With DFT (r2SCAN), we obtain for HfTi2C2 in R-3m a highest zone-centre vibrational wavenumber excluding the longitudinal-optical (LO) shift of 604 cm-1, a frequency of the lowest-lying optical mode of 160 cm-1 and a root-mean-square vibrational frequency of 388 cm-1.
With revPBE+D3, we obtain for cristobalite-type BPO4 in I-4 a formation energy of -2.18 eV per atom.
Calculations on cubic ytterbium dihydride with DFT (r2SCAN) yield a mean net atomic charge of Yb from Bader analysis of 1.54 e and a mean net atomic charge of H from Bader analysis of -0.77 e.
Calculations on TiMo<sub>2</sub>AlC<sub>2</sub> MAX phase with DFT (r2SCAN) yield a ħω_max of 90 meV.
Calculations on Sr2Ge3O8 in C2/m with r2SCAN+rVV10 yield a volume per atom of 12.5 Å³/atom.
Calculations on tetragonal Rb<sub>5</sub>AuF<sub>8</sub> in I-4 with DFT (r2SCAN) yield a volume per atom of 20.4 Å³/atom.
Calculations on Mg on Ga's site in chalcopyrite GaAlAs2 in I-42d (in the growth that favours it most) with r2SCAN with HSE06 band edges yield a formation energy (charge 0, Fermi level at VBM) of 1.18 eV and a formation energy (charge -1, Fermi level at VBM) of 1.23 eV.
With DFT (r2SCAN), we obtain for tetragonal Rb<sub>2</sub>IrBr<sub>2</sub>Cl<sub>4</sub> in I4/mmm a total magnon bandwidth W<sub>mag</sub> of 167 meV.
With r2SCAN+rVV10, we obtain for amorphous B-H-N (21 at.% H and 10 at.% N, balance B, ρ = 1.824 g/cm³) (remark: a learned potential made the glass; the alloy has partly unmixed) an average Born effective charge of B of 0.38 e, an average Born effective charge of H of -0.14 e and an average Born effective charge of N of -2.20 e.
With r2SCAN + spin-orbit coupling, we obtain for 2H-WS2 in P63/mmc (remark: The undoped crystal's own electrons and holes change the coefficient by 10 μV/K or more up to 10¹⁸ per cm³ at 900 K, and the second set's often at heavier doping and lower temperature too. Those values hang on the gap, and on giving electrons and holes the same relaxation time. r2SCAN usually makes a gap too narrow. HSE06 gives these bands a gap of 1.51 eV) an a-axis electrical conductivity per relaxation time σ/τ of the undoped material at 600 K of 0.00020 ×10¹⁸ per Ω m s, an a-axis electrical conductivity per relaxation time σ/τ of the undoped material at 900 K of 0.013 ×10¹⁸ per Ω m s, an undoped electrical conductivity over relaxation time along the c axis at 600 K of 0.00017 ×10¹⁸ per Ω m s and an undoped electrical conductivity over relaxation time along the c axis at 900 K of 0.010 ×10¹⁸ per Ω m s.
With DFT (r2SCAN), we obtain for hexagonal NbReSi in P-62m a bare Drude plasma energy of 2.86 eV, a smallest principal Drude plasma energy ħω_p of 2.14 eV, a solar absorptance α<sub>s</sub> (opaque) of 45 %, a daylight transmission at 10 nm thickness of 14 % and an avg. Im ε<sub>inter</sub> for λ from 800 to 2500 nm of 31.
Calculations on cubic La<sub>12</sub>Ru<sub>6</sub>Bi in Im-3 with DFT (r2SCAN) yield a magnitude of e²qQ/h at the Ru site of 67.1 MHz, a position of the highest-frequency peak in the ruthenium NQR spectrum of 17.8 MHz and a Bi-site V<sub>zz</sub> of 0.00 ×10²¹ V/m².
Calculations on monoclinic LiCd<sub>2</sub>InSe<sub>4</sub> in Cm with r2SCAN+rVV10 yield a conduction-band effective mass of 0.17 m_e.
With DFT (r2SCAN), we obtain for tetragonal V<sub>2</sub>CrMn<sub>5</sub>B<sub>2</sub> in P4/mbm a V atomic magnetic moment μ(V) of -1.50 μB, a Cr atomic magnetic moment μ(Cr) of -1.99 μB and a B atomic magnetic moment μ(B) of -0.14 μB.
With r2SCAN+rVV10, we obtain for monoclinic AlC<sub>4</sub>N<sub>2</sub>H<sub>4</sub>Br<sub>3</sub> in C2/c an energy above hull (E<sub>hull</sub>) of 199 meV atom⁻¹, a cohesive energy per atom of 4.54 eV per atom and a theoretical density of 2.74 g/cc.
Calculations on tetragonal Zr<sub>5</sub>PtGa<sub>2</sub> in I4/mcm with DFT (r2SCAN) yield a density of states at the Fermi level with spin-orbit coupling of 0.95 per eV per atom.
With the study of a molecule's splitting in DFT (r2SCAN, on a path from the gas that only a learned potential relaxed), we obtain for a (01-12) slab of rhombohedral strontium oxide in R-3m (remark: on (01−12)) a r2SCAN activation energy for H<sub>2</sub> dissociation from the gas phase of 0 eV.
Calculations on monoclinic YAu<sub>2</sub>O<sub>4</sub> in C2/c with hybrid DFT (HSE06) yield a maximum magnitude of the atomic-sphere moment μ(Au) of 0.49 μB and a maximum magnitude of the atomic-sphere moment μ(O) of 0.13 μB.
Calculations on tetragonal MnCoAl<sub>2</sub> in I4/mmm with r2SCAN + spin-orbit coupling yield a cobalt orbital moment m<sub>orb</sub> for S ∥ c of -0.004 μB and an orbital moment of Co for a-axis magnetisation of -0.002 μB.
With DFT (r2SCAN), we obtain for Ag2BeSiSe4 in I-4 an in-plane (ab) electron effective mass of 0.18 m_e and an electron effective mass along the c axis of 0.18 m_e.
Calculations on a Sm<sub>Ca</sub> center in monoclinic Ca<sub>4</sub>Nb<sub>2</sub>O<sub>9</sub> in P2<sub>1</sub>/c (Wyckoff position 4e at (0.29, 0.5, 0.77)) with r2SCAN with HSE06 band edges (remark: further charges may be stable) yield a number of unpaired non-4f electrons (q = +1) of 0.00 and a number of unpaired non-4f electrons (q = 0) of 1.
Calculations on a (10-11) slab of hcp ruthenium in P6<sub>3</sub>/mmc (4.1 Å thick) with r2SCAN+D3(BJ)-ATM yield a D(E) averaged from about 0.2 eV below to about 0.2 eV above E<sub>F</sub> of 1.082 states/eV per atom.
Calculations on monoclinic La<sub>3</sub>Ni<sub>4</sub>Si<sub>2</sub> in C2/m with DFT (PBEsol) yield a D(E) averaged from about 0.2 eV below to about 0.2 eV above E<sub>F</sub> of 0.785 states/eV per atom, a Voigt–Reuss–Hill shear modulus of 26.51 GPa, a polycrystalline Young's modulus (Hill) of 72.17 GPa, a Poisson's ratio from the Hill-averaged bulk and shear moduli of 0.361, a longitudinal sound speed in the polycrystalline material of 4.207 km/s and an aggregate shear-wave velocity V<sub>S</sub> of 1.961 km/s.
With DFT (r2SCAN), we obtain for Hf4Zn2Al5 in P2/m a first-neighbor distance r(Zn–Zn) of 2.53 angstrom, a closest Zn–Al contact distance of 2.64 angstrom, a first-neighbor distance r(Al–Al) of 2.72 angstrom and a closest Hf–Zn contact distance of 2.83 angstrom.